Computed values

When MgBeB8 (space group Pmn2_1, orthorhombic) is calculated with DFT (r2SCAN), the E_form is 0.02 eV atom⁻¹.